Calculated properties

Compound, Space group, Functional, Result
hcp hafnium, -, DFT (PBEsol), cell volume V (2 atoms) 43.05 Å³
paraelectric LN, -, WC, "cell volume V (hexagonal axes, 30 atoms) 320.8 Å³; volume per atom 10.69 Å³"
Zr3S3Se2Te, P3m1, HSE06+D3(BJ), cell volume V 208.7 Å³; number of formula units Z 1
NaInAs, P-1, PET-OMAD-S (machine-learned potential), cell volume V (6 atoms) 148.0 Å³
ε-InSe, P-6m2, DFT (LDA), cell volume V (8 atoms) 223.1 Å³
Ge4Si3C, P3m1, PET-OMAD-S (machine-learned potential), cell volume V 150.7 Å³; number of atoms in the cell 8
Mg4YAg, Pmma, DFT (PBEsol), cell volume V 273.1 Å³; number of formula units Z 2
HfFe4Pd, F-43m, hybrid DFT (HSE06), cell volume V 343.2 Å³; number of formula units Z 4
Na6Zn5Mo11N22, P3m1, r2SCAN+rVV10, cell volume V 467.7 Å³; number of formula units Z 1
Ru5Rh, P-62m, hybrid DFT (HSE06), cell volume V 79.33 Å³; number of formula units Z 1
PbCdS2, P4/mmm, CHGNet 0.3.0 (machine-learned potential), cell volume V (Z = 1) 97.99 Å³
rock-salt yttrium mononitride, Fm-3m, DFT (PBEsol), cell volume V (8 atoms) 114.4 Å³
YHSe, P-6m2, hybrid DFT (HSE06), cell volume V 49.53 Å³; number of atoms in the cell 3; volume per atom 16.51 Å³
Zn3Ge3N4, I212121, DFT (r2SCAN), cell volume V 1025 Å³; number of atoms in the cell 80
W3Mo4, Fmm2, MACE-MPA-0 (machine-learned potential), cell volume V 443.1 Å³; number of formula units Z 4
Ca5Si2As6, Pbam, DFT (r2SCAN), cell volume V 618.3 Å³; number of formula units Z 2; volume per atom 23.78 Å³
Lu3GeS2, C2/c, MACE-MPA-0 (machine-learned potential), cell volume V (Z = 4) 506.4 Å³; volume per atom 21.10 Å³
Ag2C2N2TeS, Pmn21, DFT (r2SCAN), cell volume V 369.9 Å³; number of formula units Z 2
Li6Hf2O7, C2/c, DFT (r2SCAN), cell volume V (60 atoms) 613.8 Å³; volume per atom 10.23 Å³
W3MoGeSi7, I4mm, DFT (PBE), cell volume V 332.4 Å³; number of formula units Z 2; volume per atom 13.85 Å³
TlIn3H4S4, P1, r2SCAN+D3(BJ), cell volume V (12 atoms) 271.2 Å³
Mg2ZnO3, P42/mmc, DFT (r2SCAN), cell volume V (Z = 2) 173.4 Å³; volume per atom 14.45 Å³
InAl3P3Sb, Cm, PET-OMAD-S (machine-learned potential), cell volume V 377.9 Å³; number of formula units Z 2
Ag9InSnSb, P4mm, MACE-MPA-0 (machine-learned potential), cell volume V (12 atoms) 234.7 Å³
SiGe, P3m1, GFN1-xTB (tight binding), cell volume V 138.3 Å³; number of formula units Z 3
V5CrMn6, Immm, DFT (r2SCAN), cell volume V (Z = 2) 276.2 Å³
Hf2ZrN4, Cmcm, PET-OMAD-S (machine-learned potential), cell volume V 328.1 Å³; number of atoms in the cell 28
WVSi4, P4/mmm, PET-OMAD-S (machine-learned potential), cell volume V 77.72 Å³; number of formula units Z 1; volume per atom 12.95 Å³
CoPtSi2, P21, PET-OMat-S (machine-learned potential), cell volume V (8 atoms) 102.6 Å³; volume per atom 12.82 Å³
La2Cu7Ga3, P2/m, DFT (r2SCAN), cell volume V (Z = 1) 196.1 Å³
Y3O3TeI, P4/nmm, DFT (r2SCAN), cell volume V 339.7 Å³; number of formula units Z 2
1T-PtSe2, P-3m1, rev-vdW-DF2, cell volume V 61.72 Å³; number of atoms in the cell 3